r²SCAN gives In$_2$Sc$_6$N (Fm$\bar{3}$m, no. 225) an atomic volume of 20.3 Å³/atom. r²SCAN gives Mo$_4$GaLiO$_8$ (F$\bar{4}$3m, no. 216) an atomic volume of 10.9 Å³/atom. rVV10 gives C$_6$Br$_4$O$_6$Ru$_2$ (C2/m, no. 12) (under 0.5 GPa pressure) an atomic volume of 18.7 Å³/atom. r2SCAN+rVV10 gives Ba2La3Te6 (C2/m) an atomic volume of 40.7 Å³/atom. TM predicts that Be$_4$CsAs$_2$P (C2/m, no. 12) has an atomic volume of 17.4 Å³/atom. optB86b-vdW predicts that CaAu2Si (R-3m) has an atomic volume of 20.8 Å³/atom. PET-OMat-S+D3(BJ) (machine-learned potential) predicts that Mg2SiS4 (P-3m1) (+2% uniaxial strain along [11-20]) has an atomic volume of 19.6 Å³/atom. r2SCAN+U predicts that Cs$_2$Mn(SeO$_4$)$_2$·6H$_2$O Tutton's salt has an atomic volume of 12.7 Å³/atom.